Calculated properties

formula & symmetry & functional & result \\
\hline
PbOHI & C2/m, No. 12 & r2SCAN meta-GGA & unit cell volume (Z = 4) 355.8 Å³; volume per atom 22.24 Å³ \\
LiKS & P4/nmm, No. 129 & DFT-LDA & unit cell volume 119.4 Å³; number of formula units Z 2 \\
cubic pyrochlore Nb2Cd2O7 & - & MACE-MPA-0 (machine-learned potential) & unit cell volume 1183 Å³; number of atoms in the cell 88 \\
zinc-blende SiGe & F-43m & GFN1-xTB (tight binding) & cell volume 185.2 Å³; number of atoms in the cell 8 \\
SrGeF & R-3m, No. 166 & HSE06 hybrid DFT & unit cell volume (hexagonal axes) 377.5 Å³; number of formula units Z 6; volume per atom 20.97 Å³ \\
Mg2TiO4 & P-3m1 & DFT (PBEsol) & unit-cell volume (Z = 2) 158.5 Å³ \\
ZnW2S4 & Fd-3m, No. 227 & PET-MAD-S 1.6 (machine-learned potential) & volume of the conventional unit cell (56 atoms) 995.7 Å³ \\
OsO2F & C2, No. 5 & r²SCAN+rVV10 & unit cell volume 179.2 Å³; number of formula units Z 4 \\